With DFT-r2SCAN, we obtain for MgNiGa2 [Cmcm] a density of 6.06 g/cc, a decomposition energy ΔEd (compound minus competing phases) of -2 meV/atom, a cohesive energy Ec of 3.35 eV atom⁻¹ and an electronic density of states at the Fermi level N(EF) of 0.33 per eV per atom.